Calculated properties

We ran r2SCAN+rVV10 on orthorhombic Ca₇Ga₃N₂ [Cmmm] and found that its unit cell volume is 547.0 Å³, its number of atoms in the cell is 24 and its volume per atom is 22.79 Å³.
When beta-GaS is calculated with r2SCAN+D3(BJ), the unit cell volume (Z = 4) is 172.5 Å³.
We ran PBEsol on orthorhombic Rh₁₂Ti₃Al [Fmm2] and found that its unit cell volume is 886.6 Å³ and its number of atoms in the cell is 64.
When monoclinic InGaAl₄N₆ [Cm] is calculated with PET-MAD-S 1.6 (machine-learned potential), the unit cell volume (Z = 2) is 273.2 Å³.
We ran r2SCAN on cubic TiFeAl₂ [F-43m] and found that its unit cell volume (16 atoms) is 219.8 Å³.
When tetragonal Sr₂CrTcO₆ [I4/m] is calculated with r2SCAN+U, the unit cell volume is 237.0 Å³ and the number of atoms in the cell is 20.
We ran PBEsol on rhombohedral K₄HgP₂ [R-3m] and found that its unit cell volume (hexagonal axes) is 732.9 Å³ and its number of formula units Z is 3.
When NbWS2Se2 [P3m1] is calculated with LDA, the unit cell volume (Z = 1) is 113.5 Å³.
We ran r2SCAN on orthorhombic Ti₃MoC₄ [Cmmm] and found that its unit cell volume (Z = 2) is 162.1 Å³.
We ran HSE06 on Ba3TaCuAs4 [Pmc21] and found that its unit cell volume is 1118 Å³ and its number of atoms in the cell is 36.
When monoclinic Ba₃Zn₂In₃ [C2/m] is calculated with r2SCAN, the unit cell volume is 533.6 Å³ and the number of atoms in the cell is 16.
When CaPdCl4 [I4/mcm] is calculated with MACE-MPA-0 (machine-learned potential), the unit cell volume is 588.8 Å³ and the number of atoms in the cell is 24.